Simulation summary

| formula | symmetry | functional | result |
|---|---|---|---|
| BaSc2Mg | Fm-3m | vdW-DF3-opt2 | cell volume (Z = 4) 453.9 Å³ |
| RbNaAsS3 | C2/m | r2SCAN+rVV10 | unit-cell volume (24 atoms) 686.9 Å³ |
| Zn4WO7 | F-43m | LDA | cell volume V (Z = 4) 593.0 Å³ |
| Sb2WO6 | #12 | GGA-PBEsol | unit cell volume (36 atoms) 493.8 Å³; volume per atom 13.72 Å³ |
| Mg4TeSe3 | P-43m | GGA-PBEsol | volume of the unit cell (8 atoms) 222.7 Å³; volume per atom 27.84 Å³ |
| AgAlS2 | #166 | r²SCAN | conventional cell volume (hexagonal axes) 235.8 Å³; number of formula units Z 3 |
| Ge3Se4 | #11 | r2SCAN+rVV10 | volume of the unit cell (Z = 2) 352.9 Å³ |
| hexagonal NiSb | - | PET-OMat-S (machine-learned potential) | unit cell volume (4 atoms) 69.93 Å³ |
| MgNi2 | Pnma | r²SCAN | unit-cell volume (12 atoms) 147.9 Å³; volume per atom 12.33 Å³ |
| NbSe5 | #63 | vdW-DF3-opt2 | cell volume 589.0 Å³; number of atoms in the cell 24 |
| Mg3Pt7 | #12 | r2SCAN+D3(BJ) | unit cell volume 300.7 Å³; number of atoms in the cell 20 |
| orthorhombic BaI2 | - | r2SCAN+rVV10 | unit cell volume (Z = 4) 500.9 Å³ |
| ordered Si0.5Ge0.1Sn0.4 | #1 | GGA-PBE | unit cell volume (10 atoms) 263.5 Å³ |
| GaS | #187 | PBE+D3(BJ) | unit cell volume (8 atoms) 171.1 Å³ |
| ordered CdS0.6Se0.4 | #160 | GGA-PBE | unit-cell volume (hexagonal axes, 30 atoms) 826.3 Å³ |
| rock-salt GeSe | - | GGA-PBEsol | unit-cell volume (Z = 4) 171.9 Å³; volume per atom 21.49 Å³ |
| SrAgZnGa | R3m | r²SCAN | conventional cell volume (hexagonal axes) 284.8 Å³; number of atoms in the cell 12 |
| Lu3TaO7 | #20 | HSE06 | unit-cell volume 565.0 Å³; number of atoms in the cell 44 |
| PbBi2ZrO6 | #121 | SevenNet-l3i5 (machine-learned potential) | cell volume V (20 atoms) 325.4 Å³ |
| ordered SrTe0.25Se0.75 | #221 | GGA-PBEsol | unit cell volume (8 atoms) 252.4 Å³ |
| body-centered cubic Mo | - | PET-OMat-S (machine-learned potential) | unit cell volume (2 atoms) 31.58 Å³; volume per atom 15.79 Å³ |
| FrCsBr2Cl2 | P-1 | GGA-PBEsol | volume of the unit cell 491.7 Å³; number of atoms in the cell 12 |
| AgGaGeSe4 | #82 | r2SCAN+D3(BJ)-ATM | cell volume (Z = 2) 349.7 Å³ |
| Ti2Rh6B | #225 | r²SCAN | volume of the unit cell 481.0 Å³; number of atoms in the cell 36 |
| rock-salt ScN | #225 | GGA-PBE | volume of the conventional unit cell (Z = 4) 91.50 Å³; volume per atom 11.44 Å³ |
| NaFeW2O8 | P2/c | r2SCAN+U | unit cell volume 282.5 Å³; number of formula units Z 2 |
| Cd2Mn3Te5 | #160 | r2SCAN+rVV10 | unit cell volume (hexagonal axes, Z = 3) 769.8 Å³ |
| SrYO2 | #227 | r²SCAN | cell volume (Z = 16) 971.5 Å³ |
| AgSc7B24O48 | P1 | r²SCAN | cell volume (80 atoms) 913.6 Å³; volume per atom 11.42 Å³ |
| FeAl2Ge | P21/m | r²SCAN | cell volume V 458.9 Å³; number of atoms in the cell 32 |
| CmH2Br | #166 | r2SCAN+rVV10 | unit cell volume (hexagonal axes, 24 atoms) 396.2 Å³; volume per atom 16.51 Å³ |
| TlBi11In20Se48 | #22 | HSEsol | cell volume (Z = 4) 8960 Å³ |